PmHO (space group R-3m, No. 166) | r2SCAN | depth of the self-trapped hole's level 2.96 eV | hole self-trapping energy 0.333 eV